DFT results

[r²SCAN+rVV10] Tl3B2Cl9 (P-1, #2): ΔHf = -1.2 eV/atom
[r2SCAN meta-GGA] Li2MgBr4 (Pmn21): ΔHf = -1.7 eV/atom
[r2SCAN meta-GGA] Ra2BaPt2 (R-3m, #166): ΔHf = -0.7 eV/atom
[DFT-LDA] Y4PS3 (Pm-3m, #221): ΔHf = -2.2 eV/atom
[r2SCAN meta-GGA] CaIn2N2 (P63/mmc, #194): ΔHf = -0.6 eV/atom
[r2SCAN meta-GGA] PbGaO(PO4) (P212121): ΔHf = -2.1 eV/atom
[r2SCAN meta-GGA] ordered GeSb0.5P1.5 (Pnma, #62): ΔHf = 0.0 eV/atom
[GGA-PBEsol] PtCuBe2 (I4/mmm, #139): ΔHf = -0.5 eV/atom
[r²SCAN+U] Lu2CoGaO6 (P21/c, #14): ΔHf = -2.8 eV/atom
[r²SCAN+rVV10] MgCd2MnTe4 (I-42m): ΔHf = -0.6 eV/atom
[r²SCAN+U] Ni2PdO4 (P4/mmm, #123): ΔHf = -0.6 eV/atom
[GGA-PBEsol] 1T-molybdenum(IV) sulfide: ΔHf = -0.7 eV/atom; vs expt.: MoS2 (P63/mmc): formation enthalpy = -276.1 kJ/mol (single crystal, 298 K)
[r2SCAN meta-GGA] TlSeH (Pbcm, #57): ΔHf = -0.2 eV/atom
[rVV10] MnFeSSe (Pmm2), sheet, 1 layer (remark: doubtful): ΔHf = -0.3 eV/atom
[r2SCAN meta-GGA] NaCl-type zirconium monoarsenide: ΔHf = -1.3 eV/atom
[GGA-PBEsol] rhodium diarsenide (Pa-3, #205): ΔHf = -0.4 eV/atom
[GGA-PBEsol] WMoSi (R3m, #160): ΔHf = 0.1 eV/atom
[r2SCAN meta-GGA] Lu4Nb3SbO16 (C2, #5): ΔHf = -3.2 eV/atom
[GGA-PBE] EuRh2In (Cmcm): ΔHf = -0.4 eV/atom
[GGA-PBE] Mn5Pd14 (C2/m, #12): ΔHf = -0.1 eV/atom
[GGA-PBE] Zr4CN2S2 (R-3m, #166): ΔHf = -1.5 eV/atom
[r²SCAN+rVV10] MgGa2Te4 (P-42m, #111): ΔHf = -0.6 eV/atom
[r2SCAN meta-GGA] La2YZr2Si4 (P21/c): ΔHf = -0.8 eV/atom
[r2SCAN meta-GGA] barium trisulfide (P-421m, #113): ΔHf = -1.3 eV/atom
[r²SCAN+U] K2Cr3F9 (Cmmm, #65): ΔHf = -2.9 eV/atom
[PBE+D3(BJ)] rhombohedral Sb2Se3 (R-3m): ΔHf = -0.3 eV/atom; vs expt.: Sb2Se3 (Pnma): formation enthalpy = -30.5 kcal/mol (298 K, high-temperature calorimetry)
[r2SCAN meta-GGA] SrMgSi (P4/nmm, #129): ΔHf = -0.5 eV/atom
[GGA-PBEsol] CaLa3Sb2 (I4mm, #107): ΔHf = -0.9 eV/atom
[r2SCAN meta-GGA] LiRhCuGe (Pnma, #62): ΔHf = -0.4 eV/atom
[r2SCAN meta-GGA] MgPdZnGe (F-43m, #216): ΔHf = -0.2 eV/atom
[r2SCAN meta-GGA] TiNbC2 (R-3m, #166): ΔHf = -0.8 eV/atom
[r²SCAN+rVV10] SiAsH (P3m1, #156): ΔHf = 0.0 eV/atom